Q: What does r²SCAN+rVV10 give for trigonal ScTaC (P3m1)?
A: The total spin moment per formula unit is 0.38 μB.

Task: estimate the BLYP result for trigonal YMn2O6 (P-31m).
Answer: total spin moment per formula unit 5.00 μB

Task: estimate the r2SCAN meta-GGA result for hexagonal Y3InN (P63/mmc).
Answer: total spin moment per formula unit 0.98 μB

Q: What does DFT (PBEsol) give for rhombohedral MgTi3Fe8 (R3m) (remark: doubtful; another spin order may be lower)?
A: The total spin moment per formula unit is 10.53 μB.